Calculated properties

We ran r²SCAN+U on Ba₂Ti₆O₁₃ [C2/m] and found that its maximum phonon frequency is 875 1/cm, its maximum ω_LO(Γ) is 875 1/cm, its average phonon wavenumber is 353 1/cm, its Debye temp. (from avg. phonon frequency) is 677 K, its maximum phonon gap is 0 1/cm and its vibrational energy at 0 K is 65.6 meV per atom.
We ran r²SCAN+rVV10 on CdCN3H6Br3 [C2/c] and found that its maximum phonon frequency is 3652 1/cm and its maximum ω_LO(Γ) is 3650 1/cm.
We ran r²SCAN+U+rVV10 on Cs₃V₂Br₉ [P6₃/mmc] and found that its maximum phonon frequency is 293 1/cm, its maximum ω_LO(Γ) is 293 1/cm, its average phonon wavenumber is 108 1/cm, its Debye temp. (from avg. phonon frequency) is 208 K, its maximum phonon gap is 61 1/cm and its vibrational energy at 0 K is 20.2 meV per atom.
When HfSnS₄ [P2/m] is calculated with r²SCAN+rVV10, the maximum phonon frequency is 346 1/cm, the maximum ω_LO(Γ) is 342 1/cm, the average phonon wavenumber is 204 1/cm, the Debye temp. (from avg. phonon frequency) is 391 K, the maximum phonon gap is 0 1/cm and the vibrational energy at 0 K is 37.9 meV per atom.
We ran r²SCAN+rVV10 on CsNdS₂ [R3̄m] and found that its maximum phonon frequency is 282 1/cm, its maximum ω_LO(Γ) is 282 1/cm, its average phonon wavenumber is 146 1/cm, its Debye temp. (from avg. phonon frequency) is 280 K, its maximum phonon gap is 21 1/cm and its vibrational energy at 0 K is 27.2 meV per atom.
When Mg₂BN₂Cl [Pbca] is calculated with r2SCAN, the maximum phonon frequency is 1819 1/cm, the maximum ω_LO(Γ) is 1819 1/cm, the average phonon wavenumber is 447 1/cm, the Debye temp. (from avg. phonon frequency) is 858 K, the maximum phonon gap is 672 1/cm and the vibrational energy at 0 K is 83.2 meV per atom.
When SmCuS2 [P21/c] is calculated with r2SCAN, the maximum phonon frequency is 320 1/cm, the maximum ω_LO(Γ) is 320 1/cm, the average phonon wavenumber is 178 1/cm, the Debye temp. (from avg. phonon frequency) is 341 K, the maximum phonon gap is 15 1/cm and the vibrational energy at 0 K is 33.0 meV per atom.
When TlCu₂O₂ [Imma] is calculated with r2SCAN, the maximum phonon frequency is 660 1/cm, the maximum ω_LO(Γ) is 660 1/cm, the average phonon wavenumber is 255 1/cm, the Debye temp. (from avg. phonon frequency) is 489 K, the maximum phonon gap is 27 1/cm and the vibrational energy at 0 K is 47.4 meV per atom.